Calculated properties

Compound & Symmetry & Case & Method & Heat of solution of Ag [eV] & Heat of solution of Ag at saturation [eV] & Change of volume by one atom of Ag [Å³] \\
\hline
Hf5MoN6 & C2/m & dilute Ag solute & r2SCAN & 1.05 & 1.05 & 3.3 \\